First-principles data

Mn₂FeGe (Cmcm) / r²SCAN / unit-cell volume (Z = 4) 206.9 Å³
Sr₂HfPbO₆ (Fm3̄m) / r²SCAN / volume of the conventional unit cell (40 atoms) 578.2 Å³